Simulation summary

DFT (r2SCAN) gives AgAuZr6 (I4/mmm, no. 139) a mean Bader basin volume (Zr) of 20.5 Å³, a mean Bader basin volume (Ag) of 22.6 Å³ and a mean Bader basin volume (Au) of 26.6 Å³.
DFT (r2SCAN) predicts that Ge3La6N2 (I4/mmm, no. 139) has a mean Bader basin volume (La) of 24.0 Å³, a mean Bader basin volume (Ge) of 41.0 Å³ and a mean Bader basin volume (N) of 16.5 Å³.
DFT (r2SCAN) gives GeMgPt4Zn2 (P4/mmm, no. 123) a mean Bader basin volume (Mg) of 5.1 Å³, a mean Bader basin volume (Pt) of 19.7 Å³, a mean Bader basin volume (Zn) of 10.8 Å³ and a mean Bader basin volume (Ge) of 12.0 Å³.
DFT (r2SCAN) predicts that IrPd2Sc3 (Cmmm, no. 65) has a mean Bader basin volume (Sc) of 10.4 Å³, a mean Bader basin volume (Ir) of 26.2 Å³ and a mean Bader basin volume (Pd) of 23.6 Å³.
r2SCAN+rVV10 gives Cu2Pt(NH3)2(CN)6 (P-3m1, no. 164) a mean Bader basin volume (Cu) of 13.6 Å³, a mean Bader basin volume (Pt) of 14.3 Å³, a mean Bader basin volume (C) of 11.4 Å³, a mean Bader basin volume (N) of 19.5 Å³ and a mean Bader basin volume (H) of 4.8 Å³.
DFT (r2SCAN) gives HfPt4Ta (C2/m, no. 12) a mean Bader basin volume (Hf) of 11.8 Å³, a mean Bader basin volume (Ta) of 12.0 Å³ and a mean Bader basin volume (Pt) of 19.0 Å³.
r2SCAN+rVV10 gives Br6Rb2Si (Fm-3m, no. 225) a mean Bader basin volume (Rb) of 27.4 Å³, a mean Bader basin volume (Si) of 6.5 Å³ and a mean Bader basin volume (Br) of 35.2 Å³.
DFT (r2SCAN) gives SmP5O14 (P21/c) a mean Bader basin volume (Sm) of 15.0 Å³, a mean Bader basin volume (P) of 2.9 Å³ and a mean Bader basin volume (O) of 15.9 Å³.